Calculated properties

Calculations on KZn4(BO3)3 [P2/c] with DFT-r2SCAN yield an electron effective mass at 5° from [101] of 0.54 mₑ and an electron effective mass perpendicular to that direction of 0.47 mₑ.
With r²SCAN+rVV10, we obtain for C3H10BaNO9P3 [P-1, #2] an electron effective mass at 12° from the b axis of 1.8 mₑ, an electron effective mass at 25° from [10−1] of 3.8 mₑ and an electron effective mass at 20° from [101] of 4.1 mₑ.
Calculations on K2HF [R-3m, #166] with DFT-r2SCAN yield a m_n* parallel to the (001) plane of 0.63 mₑ and an effective mass of electrons along the crystallographic c axis of 0.51 mₑ.
With DFT-r2SCAN, we obtain for NpAc3O6Cl3 [P63/m, #176] a m_n* parallel to the (001) plane of 17 mₑ and an effective mass of electrons along the crystallographic c axis of 1.8 mₑ.
With r²SCAN+rVV10, we obtain for CdCu2Cs2Br6 [C2/m, #12] a m_e* along b of 0.21 mₑ, an electron effective mass m_e* at 17° from a of 0.27 mₑ and an electron effective mass at 17° from the normal to the ab plane of 0.29 mₑ.
With DFT-r2SCAN, we obtain for CaSr2BN3 [P4/mmm, #123] a m_n* parallel to the (001) plane of 0.48 mₑ and an effective mass of electrons along the crystallographic c axis of 0.22 mₑ.
With r²SCAN+rVV10, we obtain for CH6N2 [P21/c] a m_e* along b of 0.78 mₑ and an effective mass of electrons along the crystallographic c axis of 0.83 mₑ.
Calculations on FeCe4O10 [P2/c, #13] with r²SCAN+U yield an effective mass of electrons along the crystallographic c axis of 1.1 mₑ and a m_e* along b of 1.4 mₑ.
With DFT-r2SCAN, we obtain for CaEuCN2Br2 [Cm, #8] a m_e* along b of 1.1 mₑ, an electron effective mass at 6° from [10−1] of 1.9 mₑ and an electron effective mass at 9° from [101] of 2.3 mₑ.
With r²SCAN+rVV10, we obtain for ScY2K3Se6 [C2/m, #12] a m_e* along b of 0.55 mₑ, an electron effective mass m_e* at 4° from a of 0.58 mₑ and an electron effective mass at 4° from the normal to the ab plane of 0.92 mₑ.
Calculations on WTl2Br4Cl2 [C2/m, #12] with r²SCAN+U+rVV10 yield an electron effective mass m_e* at 4° from a of 0.98 mₑ and an electron effective mass at 4° from the normal to the ab plane of 1.3 mₑ.
With r²SCAN+rVV10, we obtain for AlIn2KCl6 [P-3m1, #164] a m_n* parallel to the (001) plane of 0.61 mₑ and an effective mass of electrons along the crystallographic c axis of 8.9 mₑ.
Calculations on Au2BaO4 [I41/a, #88] with DFT-r2SCAN yield a m_n* parallel to the (001) plane of 5.6 mₑ and an effective mass of electrons along the crystallographic c axis of 4.1 mₑ.
With r²SCAN+U, we obtain for VHf2Ba3O9 [C2/m, #12] an effective mass of electrons normal to the (100) plane of 1.2 mₑ, a m_e* along b of 3.4 mₑ and an effective mass of electrons along the crystallographic c axis of 12 mₑ.
With DFT-r2SCAN, we obtain for NbLiTeO6 [R3, #146] a m_n* parallel to the (001) plane of 0.72 mₑ and an effective mass of electrons along the crystallographic c axis of 0.64 mₑ.
With r²SCAN+U, we obtain for Mn2P4O13 [P21/c] a m_e* along b of 15 mₑ and an effective mass of electrons along the crystallographic c axis of 48 mₑ.
With DFT-r2SCAN, we obtain for AlCu2BSe4 [I-4, #82] a m_n* parallel to the (001) plane of 0.20 mₑ and an effective mass of electrons along the crystallographic c axis of 0.18 mₑ.
With r²SCAN+rVV10, we obtain for Tb2SmLi3Te6 [C2/m, #12] a m_e* along b of 0.36 mₑ, an electron effective mass along a of 0.36 mₑ and a m_e* (⊥ ab) of 0.46 mₑ.
Calculations on Zn2PbRb2Se4 [C2/m, #12] with r²SCAN+rVV10 yield an electron effective mass m_e* at 7° from a of 0.20 mₑ, a m_e* along b of 0.90 mₑ and an electron effective mass at 7° from the normal to the ab plane of 3.8 mₑ.
With r²SCAN+rVV10, we obtain for C9H8F7NSi [P-1] an electron effective mass m_e* at 4° from a of 4.1 mₑ, an electron effective mass at 8° from [1−1−1] of 9.7 mₑ and an electron effective mass at 12° from [01−1] of 46 mₑ.
With DFT-r2SCAN, we obtain for AuCdO2 [P-1, #2] an electron effective mass at 2° from the normal to the ab plane of 0.25 mₑ, an electron effective mass at 5° from [110] of 0.40 mₑ and an electron effective mass at 22° from [1−10] of 1.4 mₑ.
Calculations on Ni2CuGe4O12 [P-1, #2] with r²SCAN+U yield an electron effective mass m_e* at 26° from a of 5.3 mₑ, an electron effective mass at 19° from the normal to the ac plane of 13 mₑ and an electron effective mass in a direction tilted 9 degrees from the c axis of 40 mₑ.
Calculations on AgPO3 (silver metaphosphate) [P21/c, #14] with DFT-r2SCAN yield an effective mass of electrons normal to the (100) plane of 0.49 mₑ, a m_e* along b of 0.51 mₑ and an effective mass of electrons along the crystallographic c axis of 0.55 mₑ.
With DFT-r2SCAN, we obtain for NdLaS2F2 [P4mm, #99] a m_n* parallel to the (001) plane of 0.35 mₑ and an effective mass of electrons along the crystallographic c axis of 0.99 mₑ.